{"compound": "trigonal Ti4CP2N", "space_group": "P-3m1, No. 164", "method": "PET-OMAD-S (machine-learned potential)", "formation energy per atom [eV per atom]": -1.38}